Computed values

Task: estimate the PBEsol result for the Al/P/2-layer ZnS/Si(110) stack.
Answer: log10 of the density of mid-gap states 13.57 per eV and cm² and work of separation 1.11 J/m²

Q: What does GFN1-xTB (tight binding) give for alpha-Sn (space group Fd-3m) (-1% biaxial strain in the (001) plane)?
A: The lowest optical phonon at the zone centre (negative if imaginary) is 214.1 cm⁻¹.

Q: What does r²SCAN give for Ti2CuRu (space group P4/mmm, no. 123)?
A: The lowest optical phonon at the zone centre (negative if imaginary) is 143.3 cm⁻¹.

Q: What does LDA give for VPtSi (space group P63/mmc, no. 194)?
A: The density of states within about 0.2 eV of the Fermi level is 1.028 states/eV per atom, the spin polarisation near the Fermi level is 0.92 % and the largest spin moment on one atom is 0.070 μB.